First-principles data

PtPdGe (P4/nmm, tetragonal); DFT (r2SCAN); unit cell volume (Z = 2) 95.45 Å³
Ca3In4O9 (R32); SevenNet-0+D3(BJ) (machine-learned potential); unit cell volume (hexagonal axes, 48 atoms) 672.3 Å³
Ga3Al2As3Sb2 (I-4m2); CHGNet 0.3.0+D3(BJ) (machine-learned potential); unit cell volume 492.9 Å³; number of formula units Z 2
Ba₉Ca₁₇ZnO₂₇ (P3m1, trigonal); r²SCAN0; unit cell volume 851.6 Å³; number of formula units Z 1